Calculated properties

monoclinic InAlS2 [C2/m] was studied in HSE06 hybrid DFT, where its unit cell volume equals 413.1 Å³, its number of formula units Z equals 4 and its volume per atom equals 25.82 Å³.
cotunnite-type CaH2 [Pnma] was studied in DFT (PBE), where its cell volume V (Z = 4) equals 142.7 Å³.
TaVCo2 [P4/mmm] was studied in r2SCAN meta-GGA, where its unit cell volume equals 53.24 Å³ and its number of atoms in the cell equals 4.
LiCo3Ga4 [Im-3m] was studied in r²SCAN+rVV10, where its cell volume V (16 atoms) equals 189.3 Å³.